Simulation summary

With r2SCAN meta-GGA, we obtain for GaWO4F [#15] a net moment of 0.00 μB/atom.
With DFT (PBEsol), we obtain for W2MnPd9 [#123] a net moment of 0.48 μB/atom.
With r2SCAN meta-GGA, we obtain for VFeRuAl [#216] a net moment of 0.00 μB/atom.
Calculations on FeTa4Se4 [#55] with r²SCAN+rVV10 yield a net moment of 0.08 μB/atom.
With DFT (PBEsol), we obtain for MgIn7Nb8F48 [R-3] (remark: the magnetic order is undecided) a net moment of 0.02 μB/atom.
With r2SCAN meta-GGA, we obtain for Y4GeAs2 [I-42d] a net moment of 0.27 μB/atom.
Calculations on Mg2FePt5 [Pbam] with r2SCAN meta-GGA yield a net moment of 0.00 μB/atom.
With r2SCAN meta-GGA, we obtain for CaMgSi [#62] a net moment of 0.00 μB/atom.
Calculations on Sr2Ge3 [C2/m] with r2SCAN meta-GGA yield a net moment of 0.00 μB/atom.
With HSEsol, we obtain for GdIr2Si2 [I4/mmm] (+2% biaxial strain in the (001) plane, other dimensions held) a net moment of 0.00 μB/atom.
Calculations on MnPd2Au [P4/mmm] with r2SCAN meta-GGA yield a net moment of 1.14 μB/atom.
With r2SCAN meta-GGA, we obtain for Li4NpO5 [#87] a net moment of 0.00 μB/atom.
With r2SCAN meta-GGA, we obtain for ScZrAuZn [#25] a net moment of 0.00 μB/atom.
Calculations on BaWC2 [#62] with r²SCAN+rVV10 yield a net moment of 0.00 μB/atom.
With r²SCAN+rVV10, we obtain for AgScNpSe4 [#74] a net moment of 0.00 μB/atom.
With r²SCAN+U, we obtain for YCoF5 [#15] a net moment of 0.00 μB/atom.